Computed values

Q: What does r²SCAN+rVV10 give for Ag3SiSe4 (space group I-42m, #121)?
A: The hyperbolic bandwidth is 0.00 eV and the mean imaginary part of the interband dielectric function from 800 to 2500 nm is 7.2.

Q: What does r²SCAN give for Sr2PdGa3Ge4 (space group P-4m2, #115)?
A: The hyperbolic bandwidth is 0.10 eV and the mean imaginary part of the interband dielectric function from 800 to 2500 nm is 37.

Task: estimate the r²SCAN result for CaAl3 (space group R-3m).
Answer: hyperbolic bandwidth 0.00 eV and mean imaginary part of the interband dielectric function from 800 to 2500 nm 63

Q: What does r²SCAN give for Zr5Sb3Se (space group P63/mcm, #193)?
A: The hyperbolic bandwidth is 0.00 eV and the mean imaginary part of the interband dielectric function from 800 to 2500 nm is 39.

Task: estimate the r²SCAN result for SrAg3In9 (space group C2/m, #12).
Answer: hyperbolic bandwidth 0.00 eV and mean imaginary part of the interband dielectric function from 800 to 2500 nm 72

Q: What does r²SCAN give for CaPdPt2Si2 (space group P-3m1)?
A: The hyperbolic bandwidth is 1.09 eV and the mean imaginary part of the interband dielectric function from 800 to 2500 nm is 23.

Q: What does r²SCAN give for HfZrCSe (space group P-6m2, #187)?
A: The hyperbolic bandwidth is 0.00 eV and the mean imaginary part of the interband dielectric function from 800 to 2500 nm is 30.

Task: estimate the r²SCAN result for CaAgZn2Ga2 (space group P-3m1, #164).
Answer: hyperbolic bandwidth 0.00 eV and mean imaginary part of the interband dielectric function from 800 to 2500 nm 29